DFT results

| formula | space group | method | result |
|---|---|---|---|
| P₁₂Zr | Fm-3m, No. 225 | SevenNet-0 (machine-learned potential) | unit-cell volume 1073 Å³; number of atoms in the cell 52 |
| CuFeO₂ | Pc, No. 7 | r²SCAN+U | volume of the conventional unit cell 110.5 Å³; number of atoms in the cell 8 |
| NbSi₄Ti | P2₁/m, No. 11 | PBEsol | cell volume V 171.5 Å³; number of atoms in the cell 12 |
| CoOs₃Si₄Y₂ | P-4m2, No. 115 | r2SCAN | volume of the unit cell (10 atoms) 161.9 Å³; volume per atom 16.19 Å³ |